compound  method  vibrational entropy (50 K) [J/(mol K)]  vibrational entropy (100 K) [J/(mol K)]  vibrational entropy (200 K) [J/(mol K)]  vibrational entropy (298 K) [J/(mol K)]  vibrational entropy (600 K) [J/(mol K)]  vibrational entropy (1000 K) [J/(mol K)]  lab value
cubic Hf3N4  r2SCAN meta-GGA  11.2  39.2  93.8  141.4  245.0  329.7  -
ilmenite MgTiO3  r2SCAN meta-GGA  1.5  10.5  42.0  74.0  147.0  207.0  standard entropy = 74.52 J/(mol K) (298 K)